We ran Boltzmann equation in PET-MAD, on a structure that the potential relaxed and DFT didn't on BaSb2O6 in P-31m (temperature: 300) and found that its average phonon thermal conductivity at 300 K from Boltzmann transport with an ML potential is 7.81 W m⁻¹ K⁻¹, its κL along the highest-κL direction (BTE, MLIP, 300 K) is 9.71 W m⁻¹ K⁻¹, its min. principal κL (300 K, BTE, MLIP) is 4.02 W m⁻¹ K⁻¹, its MLIP-based Boltzmann-transport lattice thermal conductivity anisotropy (highest/lowest direction) at 300 K is 2.42, its MLIP-BTE average κ_lat at 300 K with no isotope scattering is 7.87 W m⁻¹ K⁻¹ and its average fractional linewidth Γ/ω at T = 300 K from the phonon BTE with an ML potential is 0.95 %.
When Mg2PN3 in Cmc21 (temperature: 300) is calculated with Boltzmann equation in PET-MAD, on a structure that the potential relaxed and DFT didn't, the average phonon thermal conductivity at 300 K from Boltzmann transport with an ML potential is 24.27 W m⁻¹ K⁻¹, the κL along the highest-κL direction (BTE, MLIP, 300 K) is 30.01 W m⁻¹ K⁻¹, the min. principal κL (300 K, BTE, MLIP) is 18.61 W m⁻¹ K⁻¹, the MLIP-based Boltzmann-transport lattice thermal conductivity anisotropy (highest/lowest direction) at 300 K is 1.61, the MLIP-BTE average κ_lat at 300 K with no isotope scattering is 24.88 W m⁻¹ K⁻¹ and the average fractional linewidth Γ/ω at T = 300 K from the phonon BTE with an ML potential is 0.98 %.